| formula | space group | functional | electrons per atom (filled shells, Bi 6s) | band centre from the valence band top (filled shells, Bi 6s) [eV] | electrons per atom (filled shells, Bi 6p) | electrons per atom (filled shells, Br 4p) | band centre from the valence band top (filled shells, Br 4p) [eV] |
|---|---|---|---|---|---|---|---|
| BiBr11 | P-1 | r²SCAN+rVV10 | 2.0 | -9.77 | 2.0 | 5.1 | -2.04 |